Formula & Space group & Case & Theory & Result \\
\hline
hexagonal CaZn$_5$ & P6/mmm & - & DFT-LDA & N(E) within ~0.2 eV of E$_F$ 0.338 states/eV per atom \\
tetragonal CuCd & P4/mmm & in the unit cell of PdCd & DFT (PBEsol) & N(E) within ~0.2 eV of E$_F$ 0.269 states/eV per atom \\
β-diplatinum silicide & - & - & DFT-LDA & N(E) within ~0.2 eV of E$_F$ 0.219 states/eV per atom \\
C11b TaNi$_2$ & - & - & DFT (PBEsol) & N(E) within ~0.2 eV of E$_F$ 0.437 states/eV per atom; average v$_F$ 4.192 10⁵ m/s; direction-averaged ω$_p$ 4.242 eV; in-plane Drude plasma frequency 4.406 eV; Drude ħω_p (c-axis component) 3.896 eV; (ρλ)_avg over directions 12.97 10⁻¹⁶ Ω m² \\